A Gd-for-Mg substitution in L-Mg₂NF was studied in r2SCAN with HSE06 band edges (remark: further charges may be stable), where its number of unpaired electrons outside 4f shells in charge state +1 equals 0.00 and its number of unpaired electrons outside 4f shells in charge state 0 equals 1.
Cs on Pr's site in Cs3Pr2PmS6 in C2/m was studied in r2SCAN+rVV10 with HSE06 band edges (remark: further charges may be stable), where its number of unpaired electrons outside 4f shells in charge state -1 equals 1 and its number of unpaired electrons outside 4f shells in charge state -2 equals 0.00.
Within r2SCAN+rVV10 with HSE06 band edges, a Zr-for-Tb substitution in AlTbSr₂Se₅ in #36 (remark: further charges may be stable) is found to have a number of unpaired electrons outside 4f shells in charge state +1 of 0.00 and a number of unpaired electrons outside 4f shells in charge state 0 of 1.
A Tm-for-Ag substitution in W₂InAgO₈ in #13 was studied in r2SCAN with HSE06 band edges (remark: further charges may be stable), where its number of unpaired electrons outside 4f shells in charge state +2 equals 0.00 and its number of unpaired electrons outside 4f shells in charge state +1 equals 1.